DFT results

Within r2SCAN+rVV10, SiSe3 (P-1) is found to have a net magnetic moment μ of 0.0 μ_B/atom.

Iron substituting for aluminum (FeAl) in mullite-type Bi2Al4O9 (site 4e at 0 0 0.26) was studied in HSE06, where its E(0/+) - E_VBM equals 0.60 eV, its donor ionization energy (0/+) equals 3.49 eV, its acceptor ionization energy (-/0) equals 3.33 eV and its E_CBM - E(-/0) equals 0.77 eV.

Within r2SCAN+rVV10, neutral lithium at an interstitial site (Li_i) in Sr3FeN3 (P63/m) (28-atom cell) is found to have a mean density of states in a window of roughly ±0.4 eV centred on E_F of 0.209 states/eV per atom, a net spin magnetisation per cell of 0.003 μ_B and a maximum site-projected spin moment of 2.230 μ_B.

Within r²SCAN, KO2 (Immm) (remark: the magnetic order is undecided) is found to have a largest atomic magnetic moment of 0.32 μ_B, a magnetization of 0.23 T and a lowest energy among non-FM spin configurations, referenced to FM of 3 meV per magnetic atom.

Within r2SCAN+rVV10, Sc2S3 (P-3m1) is found to have a first-neighbor distance r(Sc–S) of 2.47 Å.

SrLaRh (Cmcm) was studied in AM05, where its computed E_g equals 0.0 eV.

Within r²SCAN, SrAuGa4 (Cmcm) is found to have a maximum ρλ over the transport axes of 23.4 ×10⁻¹⁶ Ω m².

Within HSE06, N on O's site next to Y on Zr's site in ZrSiO4 (I41/amd) is found to have a metastable E(2+/3+) - E_VBM of 1.57 eV and a metastable E_CBM - E(2+/3+) of 4.89 eV.